Q: What does LDA give for La2GaFeO6 [R-3] (remark: not the ground state)?
A: The net spin moment is 0.50 μB per atom.

Q: What does r2SCAN+rVV10 give for lithium magnesium selenide (Li<sub>2</sub>MgSe<sub>2</sub>) [R3m, #160]?
A: The net spin moment is 0.00 μB per atom.

Q: What does r2SCAN give for strontium zinc molybdenum fluoride (SrZnMoF<sub>7</sub>) [P2<sub>1</sub>/c, #14] (remark: the magnetic order is undecided)?
A: The net spin moment is 0.00 μB per atom.

Q: What does r2SCAN give for Ba6AgIn2N [P21/c]?
A: The net spin moment is 0.20 μB per atom.

Q: What does PBEsol+SOC give for lithium strontium copper fluoride (LiSrCuF<sub>6</sub>) [P312, #149]?
A: The net spin moment is 0.22 μB per atom.

Q: What does r2SCAN give for Ru2SiB2 [Cmmm]?
A: The net spin moment is 0.00 μB per atom.

Task: estimate the r2SCAN+U result for bismuth copper oxide (BiCu<sub>3</sub>O<sub>4</sub>) [Pm-3n, #223].
Answer: net spin moment 0.25 μB per atom

Task: estimate the r2SCAN result for ScCu<sub>4</sub>Hg intermetallic [F-43m, #216].
Answer: net spin moment 0.00 μB per atom

Q: What does r2SCAN give for ZrMoGa<sub>3</sub> intermetallic [Cmmm, #65]?
A: The net spin moment is 0.00 μB per atom.

Q: What does r2SCAN+rVV10 give for CaB<sub>2</sub>O<sub>4</sub>(I)?
A: The net spin moment is 0.00 μB per atom.

Task: estimate the r2SCAN+rVV10 result for bismuth scandium oxide (BiSc<sub>2</sub>O<sub>5</sub>) [P2<sub>1</sub>/c, #14].
Answer: net spin moment 0.00 μB per atom

Q: What does LDA give for neptunium nickel germanide (NpNi<sub>2</sub>Ge<sub>2</sub>) [P4/mmm, #123] (+1.5% strain along [001], no Poisson relaxation)?
A: The net spin moment is 0.01 μB per atom.

Task: estimate the r2SCAN result for V<sub>2</sub>CrNi intermetallic [Ama2, #40].
Answer: net spin moment 0.18 μB per atom

Q: What does r2SCAN+U give for CsPuSnCl6 [P312]?
A: The net spin moment is 0.56 μB per atom.

Task: estimate the MS-PBEl result for MnIr2Sn [Fm-3m].
Answer: net spin moment 1.24 μB per atom

Task: estimate the r2SCAN result for magnesium hafnium nitride (Mg<sub>4</sub>HfN<sub>4</sub>) [I-4, #82].
Answer: net spin moment 0.00 μB per atom

Q: What does r2SCAN+rVV10 give for Cr4MgGa [P4/nmm] (on the lattice of Cr4AlGa) (remark: doubtful)?
A: The net spin moment is 0.03 μB per atom.

Task: estimate the r2SCAN+U result for NiSc2O5 [C2/c].
Answer: net spin moment 0.00 μB per atom

Q: What does r2SCAN+rVV10 give for yttrium cobalt palladium antimonide (Y<sub>4</sub>CoPd<sub>3</sub>Sb<sub>4</sub>) [P-43m, #215]?
A: The net spin moment is 0.00 μB per atom.

Q: What does r2SCAN give for plutonium nickel gallium silicide (Pu<sub>2</sub>Ni<sub>4</sub>GaSi<sub>3</sub>) [P-4m2, #115]?
A: The net spin moment is 0.00 μB per atom.

Q: What does r2SCAN give for Ti<sub>5</sub>AgZn<sub>4</sub> intermetallic [P4/mmm, #123]?
A: The net spin moment is 0.00 μB per atom.

Q: What does r2SCAN give for Nb5Sb4 [I4/m]?
A: The net spin moment is 0.00 μB per atom.

Q: What does r2SCAN+rVV10 give for cubic sodium bromate [P2₁3]?
A: The net spin moment is 0.00 μB per atom.

Q: What does r2SCAN give for MgB<sub>2</sub>C [Amm2, #38]?
A: The net spin moment is 0.00 μB per atom.

Q: What does HSE06 give for trigonal thulium silver telluride (TmAgTe₂) [No. 164] (remark: 4f moments left out)?
A: The net spin moment is 0.00 μB per atom.

Q: What does r2SCAN+U give for Na2NiO2 [I4/mmm]?
A: The net spin moment is 0.00 μB per atom.

Task: estimate the r2SCAN result for barium lead silicide (BaPbSi) [Pmn2<sub>1</sub>, #31].
Answer: net spin moment 0.00 μB per atom

Q: What does r2SCAN give for lutetium iridium oxide (Lu<sub>3</sub>IrO<sub>7</sub>) [P2<sub>1</sub>/m, #11]?
A: The net spin moment is 0.00 μB per atom.

Task: estimate the r2SCAN result for lanthanum cobalt zinc carbide (La<sub>2</sub>Co<sub>2</sub>Zn<sub>2</sub>C) [C2/m, #12].
Answer: net spin moment 0.00 μB per atom

Task: estimate the r2SCANh result for MgPtBi intermetallic [F-43m, #216].
Answer: net spin moment 0.00 μB per atom

Q: What does r2SCAN give for La6FeIn2 [I4/mmm]?
A: The net spin moment is 0.00 μB per atom.

Q: What does r2SCAN give for barium iron selenide (BaFe<sub>2</sub>Se<sub>4</sub>) [I4/m, #87]?
A: The net spin moment is 0.00 μB per atom.